Calculated properties

Q: What does r²SCAN give for Y<sub>2</sub>Th<sub>2</sub>N<sub>3</sub> (space group R-3m)?
A: The unit cell volume (hexagonal axes) is 386.2 Å³ and the number of formula units Z is 3.

Task: estimate the HSE06+D3 result for calcium iodide (space group R-3m).
Answer: unit cell volume (hexagonal axes, Z = 3) 382.6 Å³ and volume per atom 42.51 Å³

Q: What does r²SCAN give for KAu3Sn3 (space group Pmmn)?
A: The unit cell volume (Z = 2) is 340.8 Å³.

Q: What does GGA-PBE give for ZrMoCN (space group R3m)?
A: The unit cell volume (hexagonal axes) is 136.1 Å³, the number of formula units Z is 3 and the volume per atom is 11.35 Å³.

Q: What does PET-OMAD-S (machine-learned potential) give for luzonite-type In<sub>3</sub>GaAs<sub>4</sub> (space group P-43m)?
A: The unit cell volume is 214.6 Å³ and the number of atoms in the cell is 8.

Task: estimate the EAM (force field) result for TaW2 (space group Fmmm).
Answer: unit cell volume (Z = 4) 197.4 Å³ and volume per atom 16.45 Å³

Q: What does GGA-PBEsol give for Ca<sub>4</sub>NAsTe (space group Cmcm)?
A: The unit cell volume is 670.6 Å³ and the number of formula units Z is 4.

Task: estimate the r²SCAN result for ThCo<sub>2</sub>As<sub>2</sub> (space group P4/nmm).
Answer: unit cell volume (Z = 2) 162.3 Å³ and volume per atom 16.23 Å³

Q: What does GGA-PBEsol give for antiperovskite Sr<sub>3</sub>SnO (space group Pm-3m)?
A: The unit cell volume (5 atoms) is 132.7 Å³.

Task: estimate the r²SCAN result for Ni3Fe3O8 (space group C2/m).
Answer: unit cell volume 280.6 Å³, number of atoms in the cell 28 and volume per atom 10.02 Å³

Task: estimate the r²SCAN result for Li3CuB3O7 (space group P-1).
Answer: unit cell volume (Z = 2) 270.5 Å³

Task: estimate the r²SCAN result for TaRuCN (space group P4/mmm).
Answer: unit cell volume (Z = 1) 41.83 Å³

Q: What does r²SCAN give for BaSrHfSnO<sub>6</sub> (space group Pmmm)?
A: The unit cell volume (10 atoms) is 139.9 Å³.

Task: estimate the r2SCAN+rVV10 result for KPH<sub>2</sub>S<sub>4</sub> (space group P2<sub>1</sub>).
Answer: unit cell volume 718.1 Å³ and number of formula units Z 4

Q: What does r²SCAN give for LiSrP (space group P6<sub>3</sub>/mmc)?
A: The unit cell volume (Z = 2) is 133.3 Å³ and the volume per atom is 22.22 Å³.

Q: What does r²SCAN give for dichromium nitride (space group P6<sub>3</sub>/mmc)?
A: The unit cell volume is 55.12 Å³ and the number of formula units Z is 2.

Task: estimate the r2SCAN+rVV10 result for BiCdO<sub>2</sub>Cl (space group P2<sub>1</sub>/m).
Answer: unit cell volume 185.3 Å³ and number of formula units Z 2

Q: What does r²SCAN give for TiNbTa<sub>8</sub>Mo<sub>2</sub> (space group P-1)?
A: The unit cell volume (12 atoms) is 210.2 Å³.

Q: What does GGA-PBEsol give for Sr<sub>3</sub>SSe<sub>2</sub> (space group P-3m1)?
A: The unit cell volume is 171.9 Å³ and the number of formula units Z is 1.

Q: What does r²SCAN give for LiMoN<sub>2</sub> (space group R3m)?
A: The unit cell volume (hexagonal axes) is 115.4 Å³ and the number of atoms in the cell is 12.

Task: estimate the PBEsol+D3(BJ) result for HgZnO<sub>2</sub> (space group I-42d).
Answer: unit cell volume 224.1 Å³ and number of formula units Z 4

Task: estimate the LAK result for SbAlN<sub>2</sub> (space group Pmc2<sub>1</sub>).
Answer: unit cell volume 134.3 Å³ and number of atoms in the cell 8

Task: estimate the PET-OMAD-S+D3(BJ) (machine-learned potential) result for In4S2SeTe (space group No. 156).
Answer: unit cell volume 217.1 Å³ and number of atoms in the cell 8

Task: estimate the AM05 result for Pb<sub>2</sub>SnSSe<sub>2</sub> (space group Immm).
Answer: unit cell volume 332.8 Å³ and number of atoms in the cell 12

Q: What does SevenNet-0 (machine-learned potential) give for Cd<sub>3</sub>HgS<sub>2</sub>Se<sub>2</sub> (space group R3m)?
A: The unit cell volume (hexagonal axes) is 680.2 Å³ and the number of formula units Z is 3.

Task: estimate the rev-vdW-DF2 result for Bi<sub>3</sub>SbSe<sub>2</sub>Te<sub>4</sub> (space group Pm).
Answer: unit cell volume (10 atoms) 323.7 Å³ and volume per atom 32.37 Å³

Q: What does r²SCAN give for Be(CN)2 (space group P-43m)?
A: The unit cell volume is 151.5 Å³ and the number of formula units Z is 2.

Task: estimate the GGA-PBEsol result for K<sub>4</sub>CdAs<sub>2</sub> (space group R-3m).
Answer: unit cell volume (hexagonal axes, Z = 3) 787.8 Å³

Q: What does BLYP give for Mg3Al2Se6 (space group R3)?
A: The unit cell volume (hexagonal axes) is 939.6 Å³, the number of formula units Z is 3 and the volume per atom is 28.47 Å³.

Task: estimate the GGA-PBEsol result for RbNaBr<sub>2</sub> (space group R-3m).
Answer: unit cell volume (hexagonal axes) 390.8 Å³ and number of formula units Z 3

Q: What does r²SCAN give for Cu<sub>4</sub>MgNb<sub>2</sub>Te<sub>8</sub> (space group P-4m2)?
A: The unit cell volume (Z = 1) is 458.2 Å³.

Task: estimate the GGA-PBE result for Ti<sub>3</sub>CN<sub>2</sub> (space group Immm).
Answer: unit cell volume 117.1 Å³ and number of formula units Z 2